First-principles data

crystal & space group & system & functional & remark & result \\
\hline
Nb$_{2}$V$_{3}$W & R$\bar{3}$m, rhombohedral & - & DFT (r2SCAN) & - & density of states at the Fermi energy including spin-orbit interaction 0.37 per eV per atom; E$_{coh}$ (SOC) 5.79 eV per atom \\
MgScCrS$_{4}$ & Imma, orthorhombic & - & Boltzmann equation in r²SCAN & - & coherence fraction κ$_{C}$/(κ$_{P}$ + κ$_{C}$) at 300 K from r2SCAN BTE calculations 2.01 %; mean fractional phonon linewidth at T = 300 K from r²SCAN Boltzmann transport calculations 0.83 % \\
EuCo2Si2 & I4/mmm & - & DFT-PBEsol & - & resistivity ρ$_{a}$ at T = 300 K 17 μΩ-cm; resistivity ρ$_{c}$ at T = 300 K 8.1 μΩ-cm \\
ordered Mg$_{0.25}$Zn$_{0.75}$Te & I$\bar{4}$2m, tetragonal & - & r²SCAN+rVV10 and r²SCAN & signs depend on the cell's orientation & piezoelectric stress coefficient e$_{14}$ -0.01 C/m²; piezoelectric stress coefficient e$_{36}$ 0.00 C/m² \\
Y$_{3}$Mg$_{9}$Rh$_{2}$ & Immm, orthorhombic & - & DFT (r2SCAN) & - & interstitial electron count per f.u. 0.82 \\
Ca$_{5}$Sn$_{2}$P$_{6}$ & Pbam, orthorhombic & - & DFT (r2SCAN) & - & single-axis rms displacement u$_{rms}$ (Ca, 0 K) 0.054 Å; single-axis rms displacement u$_{rms}$ (Sn, 0 K) 0.038 Å; single-axis rms displacement u$_{rms}$ (P, 0 K) 0.053 Å \\
VCrGeC & P$\bar{3}$m1, trigonal & - & DFT (r2SCAN) & With all its spins parallel, the crystal lies 72 meV per spin above this order in r2SCAN, which is far more than in the model. So its spins don't follow the model, and none of these values can be relied on & Weiss constant θ 575 K \\
Na$_{4}$ZnFeO$_{6}$ & C2, monoclinic & - & r²SCAN+U & - & EFG tensor eigenvalue V$_{zz}$ for Zn 2.70 ×10²¹ V/m²; η$_{Q}$(Zn) 0.48; absolute value of eQV_zz/h at the zinc nucleus 7.97 MHz; highest ν$_{NQR}$(Zn) 2.30 MHz; EFG tensor eigenvalue V$_{zz}$ for Fe 1.71 ×10²¹ V/m²; η$_{Q}$(Fe) 0.82 \\
AgCu9Be5Si5Te20 & I-4 & - & r²SCAN+rVV10 & - & modulus of rigidity 31 GPa; modulus of elasticity 81 GPa \\
NiSn & P63/mmc & - & DFT (LDA) & - & D(E) averaged from about 0.4 eV below to about 0.4 eV above E$_{F}$ 0.518 states/eV per atom \\
La$_{4}$N$_{2}$S$_{3}$ & C2/m, monoclinic & at a temperature of 300 K & r²SCAN+rVV10 & - & phonon frequency below which 50% of the heat is carried for a grain size of 100 nm 66 1/cm; phonon frequency below which 90% of the heat is carried for a grain size of 100 nm 149 1/cm \\
CaRhIrAl$_{2}$ & P4/nmm, tetragonal & - & DFT (r2SCAN) & metallic, and in good metals electrons carry most of the heat & bulk-to-shear modulus ratio 3.18; P-wave velocity V$_{P}$ 4.88 km s⁻¹; shear-wave speed c$_{s}$ 2.30 km s⁻¹; average elastic wave velocity v$_{m}$ 2.59 km s⁻¹; Debye temperature θ$_{D}$ 294 K; κ$_{L}$,min 0.77 W/(m K) \\
NiPdGe$_{2}$ & P2$_{1}$/m, monoclinic & (102) face, spin polarization neglected & DFT (r2SCAN) & - & surface energy 1.2 J/m2 \\
amorphous As38S62 & - & - & r²SCAN+rVV10 & a learned potential made the glass & ion-clamped dielectric constant 6.06; zero-frequency dielectric constant 8.72 \\
Fe$_{3}$AlGe & R$\bar{3}$m, rhombohedral & - & DFT (r2SCAN) & - & average QTAIM charge of Fe -0.42 e; average QTAIM charge of Al 1.45 e; average QTAIM charge of Ge -0.20 e \\
Nb$_{3}$CrC$_{2}$N$_{2}$ & P3m1, trigonal & - & DFT (r2SCAN) & - & optical reflectivity at a wavelength of 589 nm 42.80 %; refractive index n (λ = 589 nm) 3.497; extinction coefficient κ (λ = 589 nm) 2.057; refractive index n (λ = 193 nm) 2.274; extinction coefficient κ (λ = 193 nm) 2.211 \\
B33 HfNi & Cmcm, orthorhombic & - & PBEsol + SOC & - & energy below which phonons contribute half of the electrical resistivity at 77 K 9.6 meV \\
V$_{5}$FeSi$_{2}$ & P$\bar{4}$m2, tetragonal & - & DFT (r2SCAN) & - & Fermi-level DOS projected onto V 3d orbitals (per eV per V atom) 0.66; Fermi-level DOS projected onto Fe 3d orbitals (per eV per Fe atom) 0.42; Fermi-level DOS projected onto Si 3p orbitals (per eV per Si atom) 0.086 \\
SrRh$_{6}$Si$_{3}$As & P$\bar{6}$m2, hexagonal & - & DFT (r2SCAN) & - & reflectivity for light of wavelength 450 nm 47 %; reflectivity for light of wavelength 550 nm 53 %; reflectivity for light of wavelength 633 nm 54 %; reflectivity for light of wavelength 650 nm 53 % \\
GaTeF & Pnnm & - & r²SCAN+rVV10 & - & valence-band density-of-states effective mass 2.4 m_e; effective density of states for holes at T = 300 K 9.3e+19 cm^-3; VB1–VB2 splitting 0.00 eV \\
rhombohedral Bi$_{2}$Se$_{3}$ (0001)/orthorhombic SnS (100) & - & - & r²SCAN+rVV10 & - & interface separation energy 0.30 J/m2; shortest interfacial contact distance 3.30 Å \\
BaCa2PuCl8 & P2/m & - & r²SCAN+rVV10 & - & ΔE$_{hull}$ 95 meV atom⁻¹; E$_{coh}$ per atom 4.39 eV per atom; crystallographic density D$_{x}$ 3.42 g/cm3; formation enthalpy with spin-orbit coupling -2.624 eV per atom \\
CsPrZnTe$_{3}$ & Cmcm, orthorhombic & at a temperature of 300 K & r²SCAN+rVV10 & - & lattice heat conductivity 0.89 W/(m K); lattice thermal conductivity κ$_{l}$ in the absence of isotopic disorder 0.90 W/(m K); lattice thermal conductivity at a crystallite size of 100 nm 0.76 W/(m K); lattice thermal diffusivity 0.83 mm²/s; C$_{V}$ per unit volume 1.08 MJ/(m³ K); specific-heat-weighted anharmonic phonon linewidth in percent of frequency 3.1 \\
Mg$_{2}$RuH$_{6}$ & Fm$\bar{3}$m, cubic & at 12 gigapascals & HSE06+BSE & - & BSE refractive index at 589 nm 2.479 \\